Fe4Co3Pd (Cmmm, no. 65) was studied in MACE-MPA-0 (machine-learned potential), where its cell volume equals 196.3 Å³ and its number of atoms in the cell equals 16.
Ca2FeAlO5 (Ima2, no. 46) was studied in r²SCAN, where its conventional cell volume (Z = 4) equals 430.9 Å³.